Calculated properties

BiInS2 (P2_1/m, No. 11); r2SCAN+rVV10; interband contribution to ε2 at 0.5 eV: 0.03; interband contribution to ε2 at 0.75 eV: 0.05; interband contribution to ε2 at 1 eV: 2.5; interband contribution to ε2 at 1.25 eV: 2.7; interband contribution to ε2 at 1.5 eV: 2.5; interband contribution to ε2 at 2 eV: 4.8
Pd7CuSb2 (I4/mmm, No. 139); r2SCAN; interband contribution to ε2 at 3 eV: 12; interband contribution to ε2 at 5 eV: 5.1
La2RuRhB2N2 (P-4m2, No. 115); r2SCAN; interband contribution to ε2 at 3 eV: 12; interband contribution to ε2 at 5 eV: 5.8
Nb4MoSn2Si (I4/mcm, No. 140); r2SCAN; interband contribution to ε2 at 3 eV: 14; interband contribution to ε2 at 5 eV: 9.4
Mg3Au2In (P4/mmm, No. 123); r2SCAN; interband contribution to ε2 at 3 eV: 4.9; interband contribution to ε2 at 5 eV: 2.4
Ca2YAl (P4mm, No. 99); r2SCAN; interband contribution to ε2 at 3 eV: 5.6; interband contribution to ε2 at 5 eV: 3.5
Ba2IrN (I-42d, No. 122); r2SCAN+rVV10; interband contribution to ε2 at 0.5 eV: 26; interband contribution to ε2 at 0.75 eV: 34; interband contribution to ε2 at 1 eV: 18; interband contribution to ε2 at 1.25 eV: 10; interband contribution to ε2 at 1.5 eV: 8.7; interband contribution to ε2 at 2 eV: 8.3
NiIrGe2 (P21/m); r2SCAN; interband contribution to ε2 at 3 eV: 15; interband contribution to ε2 at 5 eV: 13
BaCd2SbAs (P3m1); r2SCAN+rVV10; interband contribution to ε2 at 0.5 eV: 2.2; interband contribution to ε2 at 0.75 eV: 2.5; interband contribution to ε2 at 1 eV: 2.1; interband contribution to ε2 at 1.25 eV: 2.1; interband contribution to ε2 at 1.5 eV: 3.1; interband contribution to ε2 at 2 eV: 9.2
Ca2TaIr3 (P63/mmc); r2SCAN; interband contribution to ε2 at 0.5 eV: 42; interband contribution to ε2 at 0.75 eV: 30; interband contribution to ε2 at 1 eV: 26; interband contribution to ε2 at 1.25 eV: 35; interband contribution to ε2 at 1.5 eV: 25; interband contribution to ε2 at 2 eV: 24
KAu3In4 (P4/mmm); r2SCAN; interband contribution to ε2 at 3 eV: 7.1; interband contribution to ε2 at 5 eV: 3.4
TiZnAl (P-6m2); r2SCAN; interband contribution to ε2 at 0.5 eV: 34; interband contribution to ε2 at 0.75 eV: 34; interband contribution to ε2 at 1 eV: 31; interband contribution to ε2 at 1.25 eV: 25; interband contribution to ε2 at 1.5 eV: 21; interband contribution to ε2 at 2 eV: 15